First-principles data

| Crystal | Symmetry | System | Method | Remark | Result | experiment |
|---|---|---|---|---|---|---|
| GeTaS2 | #194 | - | r²SCAN | - | E_above_hull 130 meV/atom; cohesive energy (E_coh) 5.21 eV per atom; DOS(EF) 0.30 per eV per atom; γ_bare 2.80 mJ/(mol K²); density 6.76 g/cm³; formation enthalpy with spin-orbit coupling -0.767 eV per atom | - |
| Au3In with 4/18 of the Au sublattice occupied by Ni | - | - | r²SCAN | - | excess volume relative to the pure elements -7.48 %; formation energy -0.1023 eV/atom; formation energy relative to competing phases 0.039 eV/atom | - |
| AgPdInO4 | Imma | - | r²SCAN | - | vibrational entropy at 50 K 16.8 J/(mol K); vibrational entropy at 100 K 46.9 J/(mol K); vibrational entropy at 200 K 105.0 J/(mol K); vibrational entropy at 298 K 154.7 J/(mol K); vibrational entropy at 600 K 261.8 J/(mol K); vibrational entropy at 1000 K 347.2 J/(mol K) | - |
| Fe16Hf6Si7 | #225 | - | r²SCAN | - | E_above_hull 63 meV/atom; cohesive energy (E_coh) 5.42 eV per atom; DOS(EF) 0.69 per eV per atom; γ_bare 47.0 mJ/(mol K²); density 9.30 g/cm³; formation enthalpy with spin-orbit coupling -0.401 eV per atom | - |
| Np3CaK4O12 | #229 | - | r²SCAN | - | heat capacity at constant volume (50 K) 104 J/(mol K); heat capacity at constant volume (100 K) 236 J/(mol K); heat capacity at constant volume (200 K) 368 J/(mol K); heat capacity at constant volume (298 K) 424 J/(mol K); heat capacity at constant volume (600 K) 476 J/(mol K); heat capacity at constant volume (1000 K) 490 J/(mol K) | - |
| MgSeO4 | #62 | - | r²SCAN | - | heat capacity at constant volume (50 K) 15.0 J/(mol K); heat capacity at constant volume (100 K) 43.8 J/(mol K); heat capacity at constant volume (200 K) 84.0 J/(mol K); heat capacity at constant volume (298 K) 106.2 J/(mol K); heat capacity at constant volume (600 K) 133.8 J/(mol K); heat capacity at constant volume (1000 K) 143.4 J/(mol K) | - |
| Pd4TiHf | #12 | - | r²SCAN | - | E_above_hull 52 meV/atom; cohesive energy (E_coh) 5.29 eV per atom; DOS(EF) 0.50 per eV per atom; γ_bare 7.08 mJ/(mol K²); density 11.27 g/cm³; formation enthalpy with spin-orbit coupling -0.720 eV per atom | - |
| InAl3P2As2 | #25 | - | PET-OMAD-S (machine-learned potential) | - | lowest zone-center optical phonon frequency (negative if imaginary) 59.17 cm⁻¹; direction-averaged CLTE at 300 K 3.169 ×10⁻⁶ K⁻¹; macroscopic Grüneisen parameter at 300 K 0.421; molar heat capacity at constant pressure and 300 K 175.76 J/(mol K); S_298.15 222.32 J/(mol K) | - |
| CrPt9Sn2 | P4/mmm | - | r²SCAN | - | E_above_hull 22 meV/atom; cohesive energy (E_coh) 5.45 eV per atom; DOS(EF) 0.94 per eV per atom; γ_bare 26.4 mJ/(mol K²); density 17.89 g/cm³; formation enthalpy with spin-orbit coupling -0.322 eV per atom | - |
| Eu3Ge2As4 | P21/c | - | r²SCAN+rVV10 | - | E_above_hull 0.0 meV/atom; cohesive energy (E_coh) 4.05 eV per atom; DOS(EF) 0.40 per eV per atom; γ_bare 8.46 mJ/(mol K²); density 6.57 g/cm³ | - |
| ZnKB3O6 | #2 | - | r²SCAN | - | heat capacity at constant volume (50 K) 33 J/(mol K); heat capacity at constant volume (100 K) 75 J/(mol K); heat capacity at constant volume (200 K) 125 J/(mol K); heat capacity at constant volume (298 K) 163 J/(mol K); heat capacity at constant volume (600 K) 226 J/(mol K); heat capacity at constant volume (1000 K) 253 J/(mol K) | - |
| PrCd | Pm-3m | - | r²SCAN | - | vibrational entropy at 50 K 22.8 J/(mol K); vibrational entropy at 100 K 50.0 J/(mol K); vibrational entropy at 200 K 82.4 J/(mol K); vibrational entropy at 298 K 102.0 J/(mol K); vibrational entropy at 600 K 136.6 J/(mol K); vibrational entropy at 1000 K 162.0 J/(mol K) | - |
| NbScSi | #129 | - | PBEsol+DMFT | - | Sommerfeld parameter γ 9.978 mJ/(mol K²) | - |
| Ni5P4 | #186 | - | r²SCAN | - | E_above_hull 0.0 meV/atom; cohesive energy (E_coh) 4.59 eV per atom; DOS(EF) 0.32 per eV per atom; γ_bare 6.75 mJ/(mol K²); density 6.46 g/cm³ | - |
| BaGd2PtO5 | P4/mbm | - | r²SCAN | - | heat capacity at constant volume (50 K) 49.5 J/(mol K); heat capacity at constant volume (100 K) 107.1 J/(mol K); heat capacity at constant volume (200 K) 163.8 J/(mol K); heat capacity at constant volume (298 K) 189.0 J/(mol K); heat capacity at constant volume (600 K) 213.3 J/(mol K); heat capacity at constant volume (1000 K) 220.5 J/(mol K) | - |
| Mg2LiSi4N7 | #4 | - | r²SCAN, harmonic, at constant volume | - | r²SCAN-calculated harmonic lattice heat capacity Cv at 298 K 204 J/(mol K) | - |
| LaCaSi4 | #119 | - | r²SCAN | - | E_above_hull 0.0 meV/atom; cohesive energy (E_coh) 4.68 eV per atom; DOS(EF) 0.31 per eV per atom; γ_bare 4.32 mJ/(mol K²); density 3.77 g/cm³ | - |
| AlFe3C | #166 | - | r²SCAN | - | E_above_hull 114 meV/atom; cohesive energy (E_coh) 5.07 eV per atom; DOS(EF) 0.64 per eV per atom; γ_bare 7.55 mJ/(mol K²); density 6.18 g/cm³ | - |
| Cu2La3Ge4 | #12 | - | r²SCAN | - | E_above_hull 0.0 meV/atom; cohesive energy (E_coh) 4.72 eV per atom; DOS(EF) 0.47 per eV per atom; γ_bare 9.90 mJ/(mol K²); density 6.85 g/cm³ | - |
| Rh5CrMg4 | #123 | - | r²SCAN | - | E_above_hull 17 meV/atom; cohesive energy (E_coh) 4.16 eV per atom; DOS(EF) 0.54 per eV per atom; γ_bare 12.6 mJ/(mol K²); density 7.60 g/cm³ | - |
| V5Se4 | C2/m | - | r²SCAN | - | gravimetric heat capacity (T = 300 K) 0.372 J/(g K); electronic specific heat Cel 0.9 J/(mol K) | - |
| IrCrV14 | #65 | - | r²SCAN | - | E_above_hull 14 meV/atom; cohesive energy (E_coh) 4.89 eV per atom; DOS(EF) 1.17 per eV per atom; γ_bare 44.0 mJ/(mol K²); density 7.55 g/cm³; formation enthalpy with spin-orbit coupling -0.145 eV per atom | - |
| AlNi5(10-10) | #189 | 3.7 Å slab | PBEsol+DMFT | - | Sommerfeld parameter γ 142.86 mJ/(mol K²) | - |
| In6Pd4Ca | #121 | - | r²SCAN | - | E_above_hull 45 meV/atom; cohesive energy (E_coh) 3.56 eV per atom; DOS(EF) 0.52 per eV per atom; γ_bare 13.3 mJ/(mol K²); density 7.88 g/cm³ | - |
| GaCu2Ca | #166 | - | r²SCAN | - | E_above_hull 13 meV/atom; cohesive energy (E_coh) 3.47 eV per atom; DOS(EF) 0.38 per eV per atom; γ_bare 3.56 mJ/(mol K²); density 5.20 g/cm³ | - |
| Sn2VS6 | #148 | sheet, 1-layer slab | PBEsol+DMFT | - | Sommerfeld parameter γ 12.807 mJ/(mol K²) | - |
| amorphous ZTO (Zn:Sn = 67:33) | - | - | r²SCAN+rVV10 | a learned potential made the glass | phonon entropy at 300 K 2.65 k_B per atom; zero-point vibrational energy 61.8 meV/atom | - |
| Pd12ZrLa3 | #123 | - | r²SCAN | - | E_above_hull 5 meV/atom; cohesive energy (E_coh) 4.99 eV per atom; DOS(EF) 0.21 per eV per atom; γ_bare 8.0 mJ/(mol K²); density 10.37 g/cm³ | - |
| Au2PtNiBa6 | #146 | - | r²SCAN | - | E_above_hull 93 meV/atom; cohesive energy (E_coh) 3.41 eV per atom; DOS(EF) 0.46 per eV per atom; γ_bare 10.8 mJ/(mol K²); density 5.96 g/cm³; formation enthalpy with spin-orbit coupling -0.447 eV per atom | - |
| Zr2RhAl | Amm2 | - | r²SCAN | - | E_above_hull 94 meV/atom; cohesive energy (E_coh) 5.73 eV per atom; DOS(EF) 0.70 per eV per atom; γ_bare 6.60 mJ/(mol K²); density 6.84 g/cm³ | - |
| NiPdPt4 | #65 | - | PBEsol+DMFT | - | Sommerfeld parameter γ 26.862 mJ/(mol K²) | - |
| hcp Hf | #194 | - | r²SCAN | - | heat capacity at constant volume (50 K) 12.3 J/(mol K); heat capacity at constant volume (100 K) 20.4 J/(mol K); heat capacity at constant volume (200 K) 23.7 J/(mol K); heat capacity at constant volume (298 K) 24.4 J/(mol K); heat capacity at constant volume (600 K) 24.8 J/(mol K); heat capacity at constant volume (1000 K) 24.9 J/(mol K) | heat capacity = 26.2 J/(mol K) |